Computed values

SnGe [F-43m] by DFT-PBE -> unit cell volume 244.6 Å³, number of formula units Z 4, volume per atom 30.58 Å³
vacancy-ordered double perovskite potassium hexabromostannate [Fm-3m] by DFT-PBEsol -> unit cell volume (Z = 4) 1164 Å³
Sn₅MgO₆ [P4mm] by MACE-MPA-0+D3(BJ) (machine-learned potential) -> unit cell volume 214.4 Å³, number of atoms in the cell 12
AlZnK₂As₂Cl [I-4m2] by r2SCANh -> unit cell volume 352.4 Å³, number of formula units Z 2